Formula  Symmetry  System  Method  Result
C12H7NO3  P-1, No. 2  -  r2SCAN+rVV10  distance between the nearest carbon and hydrogen atoms 1.08 Å; distance between the nearest oxygen and nitrogen atoms 1.23 Å; dNN(C–C) 1.37 Å; distance between the nearest carbon and oxygen atoms 1.37 Å
Heusler SnTiCo2  Fm-3m, No. 225  double counting: fixed, bands: pbesol, kelvin: 600  PBEsol+DMFT at 600 K with a fixed double counting, paramagnetic, with an assumed rate for phonons  ρ (paramagnetic, DMFT, T = 600 K) 167 μΩ-cm; paramagnetic DMFT Seebeck coefficient at 600 K -34 μV/K
Os2MgO6  Pnn2, No. 34  -  DFT-HSE06  volume per atom 11.5 Å^3/atom
antiperovskite Mn3NiN  Pm-3m  -  DFT-r2SCAN  volume dependence of the magnetic moment, ∂ln m/∂ln V 0.87; bulk modulus under hydrostatic loading 137 GPa
CuCo2La  Pmmn, No. 59  -  DFT-r2SCAN  Cu 3d orbital occupancy per atom 9.7; DOS-weighted average of E − EF over occupied Cu 3d states -3.24 eV
CdZn2STe2  I-4m2  -  DFT-PBEsol  volume per atom 26.6 Å^3/atom
MoWFeBa3O9  P4mm, No. 99  wavelength: 555, thickness: 200  DFT-r2SCAN  lowest plasma energy ħω_p over all polarisations 0.00 eV; second-highest principal plasma energy divided by the highest 1; optical transmission window width above the lowest-energy plasmon 0.00 eV; R(555 nm) 14 %; Q_LSP (−ε′/ε″) at 555 nm 0.00; L* value 45
CuPd5Ca6  Immm, No. 71  -  DFT-r2SCAN  average Bader volume of Ca 13.7 Å3; average Bader volume of Pd 30.2 Å3; average Bader volume of Cu 26.1 Å3